compound, symmetry, theory, remark, result
RhCuAl2, Fm-3m, PET-OMAD-S (machine-learned potential), -, volume of the unit cell 208.3 Å³; number of formula units Z 4
MnBeSe2, I-42d, PET-OMat-S (machine-learned potential), not the ground state, volume of the unit cell 338.2 Å³; number of formula units Z 4
bismuth(III) sulfide (Bi2S3), P31c, MACE-MPA-0+D3(BJ) (machine-learned potential), doubtful, cell volume V 490.8 Å³; number of formula units Z 4
Bi2CrSiO8, P21/m, r2SCAN meta-GGA, -, unit cell volume 347.3 Å³; number of atoms in the cell 24; volume per atom 14.47 Å³
Al2MoO6, P42/mnm, PBE0, -, unit-cell volume 171.4 Å³; number of formula units Z 2
C3FN, P21/m, r2SCAN+D4+SOC, -, conventional cell volume 151.2 Å³; number of atoms in the cell 10; volume per atom 15.12 Å³
CH2SCl4, P-1, r2SCAN+D4, -, unit cell volume 307.2 Å³; number of formula units Z 2
Ti2Fe2Ir2GaGe, P-4m2, r2SCAN meta-GGA, -, unit cell volume (8 atoms) 108.2 Å³; volume per atom 13.53 Å³
SrCaBi2O6, R3, PBEsol+D3, -, cell volume (hexagonal axes) 468.2 Å³; number of formula units Z 3
Ta3S2, I4/mmm, HSE06+D3(BJ), -, cell volume 153.1 Å³; number of atoms in the cell 10; volume per atom 15.31 Å³
CaMg2P2O8, P-3, DFT (PBEsol), -, volume of the unit cell 174.3 Å³; number of formula units Z 1; volume per atom 13.41 Å³
PbCdTe2, R-3m, PET-OMat-S (machine-learned potential), -, conventional cell volume (hexagonal axes) 384.3 Å³; number of formula units Z 3; volume per atom 32.03 Å³
Nb4C3Si MAX phase, -, DFT (PBEsol), -, unit cell volume (Z = 2) 196.5 Å³
HfPdNiAl, P63mc, PET-OMat-S (machine-learned potential), -, unit-cell volume 126.3 Å³; number of formula units Z 2
Pb3Se4, C2/m, rVV10, -, unit cell volume 436.1 Å³; number of formula units Z 2
CaNi2AsN, Cmcm, r2SCAN meta-GGA, -, unit cell volume (20 atoms) 274.0 Å³
ScGa4AlP6, P3m1, HISS, -, cell volume V (12 atoms) 251.8 Å³
Y8MgNi3F32, C2/m, r2SCAN+U, -, volume of the unit cell (Z = 2) 1141 Å³
InAl3O6, Cm, SevenNet-0 (machine-learned potential), -, unit-cell volume 217.5 Å³; number of formula units Z 2; volume per atom 10.88 Å³
hexagonal vanadium disilicide, -, r2SCAN meta-GGA, -, volume of the unit cell 112.4 Å³; number of formula units Z 3; volume per atom 12.49 Å³
PdNiSn, P4/nmm, HSE06 hybrid DFT, -, volume of the conventional unit cell 94.66 Å³; number of formula units Z 2
RhPtAg, P2/m, r2SCAN meta-GGA, -, unit cell volume (6 atoms) 91.76 Å³; volume per atom 15.29 Å³
Na3InCl6, R3, HSE06 hybrid DFT, -, unit cell volume (hexagonal axes) 765.6 Å³; number of formula units Z 3
HfCoGa5, P4/mmm, optB88-vdW, -, unit-cell volume 114.8 Å³; number of formula units Z 1; volume per atom 16.40 Å³